PET-OMat-S (machine-learned potential) gives Sc<sub>2</sub>AlN<sub>3</sub> (scandium aluminum nitride) in Immm a unit cell volume (Z = 2) of 127.2 Å³. r²SCAN+rVV10 predicts that La<sub>2</sub>O<sub>2</sub>Se in P-3m1 has a unit cell volume (5 atoms) of 102.9 Å³. HSE06+D3 predicts that Mo<sub>2</sub>TeSe<sub>3</sub> in P3m1 has a unit cell volume of 118.7 Å³ and a number of formula units Z of 1. SevenNet-l3i5 (machine-learned potential) gives intermetallic RhCu<sub>2</sub> in P-3m1 a unit cell volume of 38.63 Å³ and a number of formula units Z of 1. PBEsol gives LaRu<sub>2</sub>P<sub>2</sub> (lanthanum ruthenium phosphide) in I4/mmm a unit cell volume (Z = 2) of 170.6 Å³. PBEsol gives Cs<sub>2</sub>SI<sub>4</sub>Br<sub>2</sub> in I4/mmm a unit cell volume of 672.7 Å³ and a number of atoms in the cell of 18. PBEsol+D3(BJ) predicts that Ca<sub>2</sub>ZnAs<sub>2</sub> (calcium zinc arsenide) in I4/mmm has a unit cell volume (Z = 2) of 259.1 Å³. r²SCAN+rVV10 predicts that HgMnBr<sub>6</sub> (mercury manganese bromide) in C2/m has a unit cell volume (Z = 2) of 450.6 Å³. rev-vdW-DF2 predicts that PdTaNbS<sub>6</sub> (palladium tantalum niobium sulfide) in Cm has a unit cell volume of 345.8 Å³ and a number of atoms in the cell of 18. PBEsol gives Zr<sub>2</sub>NbO<sub>6</sub> (zirconium niobium oxide) in Immm a unit cell volume (18 atoms) of 190.7 Å³. MACE-MPA-0+D3(BJ) (machine-learned potential) gives Pb<sub>2</sub>AlTaO<sub>6</sub> (lead aluminum tantalum oxide) in P4/mmm a unit cell volume (Z = 1) of 124.7 Å³. r²SCAN+rVV10 predicts that Cs3Sr2USe6 in C2/m has a unit cell volume (24 atoms) of 834.7 Å³. PBE predicts that PrNiIn3Sn in Cmcm has a unit cell volume of 562.1 Å³ and a number of atoms in the cell of 24. PBEsol gives ZrV<sub>2</sub>Nb<sub>2</sub>N<sub>5</sub> (zirconium vanadium niobium nitride) in Imm2 a unit cell volume (Z = 2) of 200.7 Å³ and a volume per atom of 10.04 Å³. TM gives LiO (lithium oxide) in P4<sub>2</sub>/mnm a unit cell volume of 76.64 Å³ and a number of atoms in the cell of 8. r2SCAN gives Al<sub>2</sub>SiTe in Pna2<sub>1</sub> a unit cell volume of 422.9 Å³, a number of atoms in the cell of 16 and a volume per atom of 26.43 Å³.